Calculations on Sc7Pd40Sn8Si (I4/mmm) with r2SCAN yield a unit cell volume of 1905 Å³ and a number of formula units Z of 2.

With r2SCAN, we obtain for Sr2P2Se6 (P21/c) a volume of the unit cell (Z = 2) of 548.2 Å³.

Calculations on CaP4 (P21/c) with r2SCAN yield a cell volume V of 231.8 Å³ and a number of atoms in the cell of 10.

With PBEsol, we obtain for Sc5As3Se3 (Pmm2) a conventional cell volume of 316.8 Å³, a number of atoms in the cell of 11 and a volume per atom of 28.80 Å³.

With PBEsol, we obtain for Hf3TiO8 (Immm) a unit cell volume of 284.2 Å³ and a number of formula units Z of 2.

Calculations on ordered Al0.75Ga0.25P (P-43m) with SevenNet-l3i5 (machine-learned potential) yield a cell volume (8 atoms) of 166.5 Å³.

Calculations on GeS2 (Ibam) with r²SCAN+rVV10 yield a unit cell volume (12 atoms) of 308.9 Å³ and a volume per atom of 25.74 Å³.

Calculations on Heusler Pd2TiSn (Fm-3m) with r2SCAN yield a cell volume (16 atoms) of 264.3 Å³.

With r2SCAN, we obtain for Sc2NiAl3 (P63/mmc) a volume of the conventional unit cell (12 atoms) of 199.3 Å³.

Calculations on Bi2Te2S (C2/m) with PET-MAD-S 1.6+D3(BJ) (machine-learned potential) yield a unit-cell volume (Z = 2) of 313.2 Å³.

With r²SCAN+rVV10, we obtain for MnS (R-3m) a volume of the conventional unit cell (hexagonal axes) of 102.0 Å³ and a number of formula units Z of 3.

With r2SCAN, we obtain for LiCuGe (Cmcm) a unit cell volume (Z = 8) of 339.8 Å³.

With PBEsol, we obtain for BaLiTeF (P4/nmm) a unit cell volume of 191.9 Å³, a number of atoms in the cell of 8 and a volume per atom of 23.98 Å³.

With r2SCAN, we obtain for VCoNi2 (Cmcm) a cell volume of 174.2 Å³ and a number of formula units Z of 4.

Calculations on Cs2FeAuCl6 (I4/mmm) with r²SCAN+U+rVV10 yield a unit cell volume (20 atoms) of 541.0 Å³.

Calculations on TiVO4 (Pmma) with r²SCAN+rVV10 yield a unit cell volume (Z = 2) of 133.2 Å³ and a volume per atom of 11.10 Å³.

Calculations on TiMoN (I41md) with PBE yield a cell volume (Z = 4) of 146.4 Å³ and a volume per atom of 12.20 Å³.

With r2SCAN, we obtain for CaMg2(PO4)2 (P-3) a cell volume of 174.1 Å³ and a number of atoms in the cell of 13.

Calculations on RbGe (I41/acd) with r2SCAN yield a volume of the unit cell (64 atoms) of 2227 Å³.

Calculations on Ta6RhSn (Pm-3) with r2SCAN yield a unit cell volume of 142.2 Å³, a number of atoms in the cell of 8 and a volume per atom of 17.77 Å³.

With MACE-MPA-0 (machine-learned potential), we obtain for Mn3Co5 (Pmm2) a cell volume V (Z = 1) of 85.76 Å³.

Calculations on Sc2CaZrO6 (R3) with SevenNet-l3i5 (machine-learned potential) yield a conventional cell volume (hexagonal axes, 30 atoms) of 386.4 Å³.

Calculations on IrTl2AsO8 (Cmmm) with r2SCAN yield a cell volume of 296.9 Å³, a number of formula units Z of 2 and a volume per atom of 12.37 Å³.

Calculations on TiCrN2 (P2/m) with PBEsol yield a unit cell volume of 106.6 Å³, a number of atoms in the cell of 12 and a volume per atom of 8.887 Å³.

With PBEsol, we obtain for Nb3WIr2Pt6 (Pmm2) a volume of the unit cell of 182.6 Å³ and a number of formula units Z of 1.

With PET-OMat-S (machine-learned potential), we obtain for WNiP2 (P-3m1) a unit-cell volume of 54.61 Å³ and a number of formula units Z of 1.

With r2SCAN, we obtain for CuZn2Ge (P63/mmc) a volume of the conventional unit cell of 120.7 Å³ and a number of atoms in the cell of 8.

With r²SCAN-L, we obtain for Pd2Pb (P63/mmc) a cell volume V of 110.3 Å³ and a number of atoms in the cell of 6.

With r2SCAN, we obtain for RbAgZrF6 (P312) a unit-cell volume of 180.6 Å³, a number of formula units Z of 1 and a volume per atom of 20.07 Å³.

With PBEsol, we obtain for La2AsN (P4/mmm) a conventional cell volume of 95.17 Å³ and a number of formula units Z of 1.

With PBEsol, we obtain for VCo8 (I4/mmm) (remark: doubtful) a cell volume (Z = 2) of 188.7 Å³.

With PBE+U, we obtain for KLiCoO2 (C2/m) a unit cell volume of 264.2 Å³, a number of atoms in the cell of 20 and a volume per atom of 13.21 Å³.